Calculated properties

r²SCAN run on CaVO3 (space group R-3c), (01-12) surface, ending in CaO over O and, on the other side, ending in O over V finished: average surface energy = 1.22 J/m², directionally averaged mean tensile surface stress f = 1.2 N/m